formula, space group, case, theory, absolute Seebeck coefficient S(T = 600 K) at doping level N = 1e+18 cm⁻³ [μV/K], absolute Seebeck coefficient S(T = 600 K) at doping level N = 1e+19 cm⁻³ [μV/K], absolute Seebeck coefficient S(T = 600 K) at doping level N = 1e+20 cm⁻³ [μV/K], absolute Seebeck coefficient S(T = 600 K) at doping level N = 1e+21 cm⁻³ [μV/K]
CaTiTeO6, P-31c, electrons, r²SCAN + spin-orbit coupling, -660, -462, -266, -85